Simulation summary

SnHf2SSe5 (P3m1, trigonal)
functional: r²SCAN+D3(BJ)
lowest optical phonon frequency at Γ (imaginary shown as negative): 17.43 cm⁻¹

WC-type ZrTe
functional: r²SCAN+rVV10
D_calc: 7.57 g/cm^3
energy relative to competing phases: -52 meV per atom
energy of cohesion: 5.32 eV/atom
density of states at the Fermi energy: 0.12 per eV per atom

ZnSrTeO5 (C2/c, monoclinic)
functional: DFT-r2SCAN
remark: has imaginary modes
most imaginary phonon frequency: -22 cm⁻¹
highest phonon frequency ω_max: 794 cm⁻¹

Ba2AsI (R-3m)
functional: r²SCAN+rVV10
D_calc: 4.80 g/cm^3
energy relative to competing phases: -69 meV per atom
energy of cohesion: 4.00 eV/atom

InCuSi2O6 (R3, rhombohedral)
functional: DFT-PBEsol
volume: 9.8 Å³/atom

Y6InSe5 (C2/m)
functional: r²SCAN+rVV10
bulk elastic modulus: 76 GPa

W2C (P-31m, trigonal)
functional: DFT-r2SCAN
average linear TEC at T = 1000 K: 6.6 ×10⁻⁶ K⁻¹
average linear TEC at T = 1300 K: 6.8 ×10⁻⁶ K⁻¹

Ga2ZnSc (P4/mmm, tetragonal)
functional: DFT-r2SCAN
ε″ (interband, 3 eV): 14
ε″ (interband, 5 eV): 11